Calculated properties

Crystal & Space group & Theory & Result \\
\hline
Mn2HfSnO6 & R3 & r²SCAN+U & Curie temperature 38 K; mean field temperature 58 K; Curie Weiss temperature -88 K; magnon bandwidth 6.8 meV \\
rhombohedral MnMoF6 & #148 & r²SCAN+U & Curie temperature 40 K; mean field temperature 56 K; Curie Weiss temperature -41 K; magnon bandwidth 15 meV; spin wave stiffness 46 meV Å²; exchange stiffness 0.49 pJ/m \\